Simulation summary

DyAlCO (P63mc), gap: own, wavelength: 589, thickness: 500 by r2SCAN (remark: 4f levels left out) => calculated E_P at the smallest direct gap 0.31 eV